DFT results

glassy O45.45Si36.36N18.18, Y on the Si site (Y_{Si}) | hybrid DFT (HSE06) (remark: this method failed its lab check in oxides; a learned potential made the glass; HSE06 spreads holes too much in silica) | standard deviation over sites of the transition level above valence band (0/-1): 0.23 eV
glassy O62.5Al25Hf12.5, Zr on the Hf site (Zr_{Hf}) | hybrid DFT (HSE06) (remark: this method failed its lab check; a learned potential made the glass; the carrier often lies away from the defect) | standard deviation over sites of the transition level above valence band (+1/0): 0.25 eV